DFT results

compound	space group	system	method	remark	result	measured
BiLuSrBaO6	#7	-	r²SCAN	-	Eb (hydrogenic donor) 20.6 meV; orbit radius of a donor electron in the hydrogenic model 17.1 Å; static dielectric constant for point-charge screening 20.2	-
Hg2CdS2Se	#160	-	HSE12s	-	calculated E_gap 0.7 eV	-
C9H11NO3S	P21/m	-	r²SCAN+rVV10	-	C 2p orbital occupancy per atom 2.7; normalized first moment of the occupied C 2p projected density of states about the VBM -5.17 eV; H 1s orbital occupancy per atom 0.7; normalized first moment of the occupied H 1s projected density of states about the VBM -5.54 eV; O 2p orbital occupancy per atom 4.3; normalized first moment of the occupied O 2p projected density of states about the VBM -4.70 eV	-
(001)-oriented Pt6MnTi5 surface	#71	5.9 Å thin film	BEEF-vdW	doubtful	WF 4.5 eV	-
KPO3	#14	-	r²SCAN shifted to the HSE06 gap	-	E_onset (direct absorption, α = 1/μm) 8.06 eV; calculated E_onset − Eg 1.02 eV; E_onset (direct absorption, α = 10/μm) 9.06 eV; direct-transition absorption coefficient α(589 nm) 0.00 per μm; theoretical maximum power conversion efficiency of a 0.5 μm thick solar cell from direct absorption 0.0 %	-
Pm-3m LuPd(111) on P4/nmm PbClF(001)	-	-	r²SCAN+rVV10	-	closest atomic contact across the interface 2.59 Å; interfacial dipole energy -0.63 eV	-
V2AgBr6	#162	-	r²SCAN+U+rVV10	-	calculated E_gap 0.0 eV	-
GeSi2As3	C2/m	(20-1) surface, ending in As over 2 As, from the bulk band edges	HSE	-	surface ionization energy 5.1 eV	-
TiB	I41/amd	-	PBEsol+DMFT	-	calculated E_gap 0.0 eV	TiB (Pnma): band gap = 0 eV (a metal, no gap)
In2CuAgS4	#82	-	r²SCAN	doubtful	in-plane (⊥ c) lattice thermal conductivity at room temperature 2.732 W m⁻¹ K⁻¹	-
Mg6ScY	#187	-	r²SCAN	-	NN Mg–Mg separation 3.17 Å; Sc–Mg nearest-neighbor distance 3.19 Å; Y–Mg nearest-neighbor distance 3.22 Å	-
Gd2GeB2O8	#60	-	r²SCAN	-	average QTAIM atomic volume of Gd 14.1 Å3; average QTAIM atomic volume of Ge 7.5 Å3; average QTAIM atomic volume of B 1.2 Å3; average QTAIM atomic volume of O 12.7 Å3	-